First-principles data

Compound & Symmetry & System & Method & Remark & Close anti-site pair energy [eV] \\
\hline
Cu3Au-type VPt$_{3}$ & - & Pt–V antisite pair, charge: 0 & r2SCAN & - & 1.11 \\
CaRuGa$_{2}$ & Pnma & Ga_Ru + Ru_Ga antisite pair, charge: 0 & r2SCAN & - & 1.41 \\
Ge3Si & P-4m2 & Ge and Si on each other's sites, charge: 0 & r2SCAN & - & -0.02 \\
SrCu$_{2}$O$_{3}$ & Cmmm & Cu_Sr + Sr_Cu antisite pair, charge: 0 & r2SCAN & ends as another defect, in which an exchanged atom lies far from the site that it was given & 2.49 \\
Sr$_{2}$LaTa$_{3}$O$_{11}$ & Immm & La_Sr + Sr_La antisite pair, charge: 0 & r2SCAN & - & -0.23 \\
AgZn$_{2}$AlSe$_{4}$ & I$\bar{4}$2m & Ag_Zn + Zn_Ag antisite pair, charge: 0 & r2SCAN & - & 0.32 \\
MoCr2MnAl2 & P4mm & Mn and Mo on each other's sites, charge: 0 & r2SCAN & - & -0.51 \\
YPtGe$_{2}$ & Immm & Ge_Pt + Pt_Ge antisite pair, charge: 0 & r2SCAN & - & 1.59 \\